{"compound": "Sr2PtCuP2", "space_group": "Amm2", "method": "DFT-r2SCAN", "cell volume (Z = 2) [Å³]": 256.6}
{"compound": "BaMg9Ga3", "space_group": "C2/m", "method": "DFT-r2SCAN", "cell volume (Z = 2) [Å³]": 587.1}
{"compound": "Al1 B1 La3", "space_group": "Pm-3m", "method": "PET-OMat-S (machine-learned potential)", "unit cell volume [Å³]": 147.7, "number of formula units Z": 1}
{"compound": "inverse spinel magnesium ferrite", "space_group": "Imma", "method": "SevenNet-l3i5 (machine-learned potential)", "unit cell volume [Å³]": 307.6, "number of formula units Z": 4, "volume per atom [Å³]": 10.98}